DFT results

In4LiY5 (space group #123), uniaxially strained by +2.4% along [100], zero transverse strain | PBEsol | density of states within about 0.2 eV of the Fermi level: 0.700 states/eV per atom | energy relative to the unstrained cell: 2.692 meV/atom | uniaxial stress, positive in tension: 1.663 GPa
C11H6Cl2FN (space group #2) | r2SCAN+rVV10 | formation energy: -0.12 eV/atom
AlInMnS4 (space group #82) | r2SCAN | energy above hull: 24 meV/atom | cohesive energy: 4.04 eV/atom | density: 3.32 g/cm³
MoScB2 (space group #26) | r2SCAN | formation energy: -0.61 eV/atom